MnPtH6 in R-3 by DFT-HSE06 → unit cell volume (hexagonal axes, 24 atoms) 207.6 Å³, volume per atom 8.649 Å³
rhombohedral HgZnS2 in R3m, #160 by DFT-r2SCAN → unit cell volume (hexagonal axes) 271.8 Å³, number of formula units Z 3
cubic zinc metal (Zn) in Fm-3m, #225 by DFT-PBEsol → unit cell volume (4 atoms) 56.71 Å³
Ti2FeIr2CuGa2 in I-4 by PET-OMat-S (machine-learned potential) → unit cell volume 443.0 Å³, number of formula units Z 4
trigonal SnSi2Ge3 in P3m1, #156 by DFT-PBEsol → unit cell volume (6 atoms) 141.9 Å³
cubic VSi in Fm-3m, #225 by SevenNet-0 (machine-learned potential) → unit cell volume (Z = 4) 117.8 Å³
monoclinic CoPt2Ni8 in C2/m, #12 by PET-OMat-S (machine-learned potential) → unit cell volume 258.9 Å³, number of atoms in the cell 22
hexagonal BeCd2STe2 in P6_3mc, #186 by DFT-PBEsol → unit cell volume (Z = 2) 321.9 Å³
hexagonal Ni2Ir in P-6m2, #187 by DFT-PBEsol → unit cell volume 71.60 Å³, number of atoms in the cell 6, volume per atom 11.93 Å³
cubic Sn3Ge5 in P-43m, #215 by DFT (LDA) → unit cell volume 206.9 Å³, number of formula units Z 1
rock salt scandium(III) nitride by DFT-r2SCAN → unit cell volume 91.01 Å³, number of atoms in the cell 8
Nb3AlC2 in P63/mmc by DFT-r2SCAN → unit cell volume (12 atoms) 161.3 Å³, volume per atom 13.44 Å³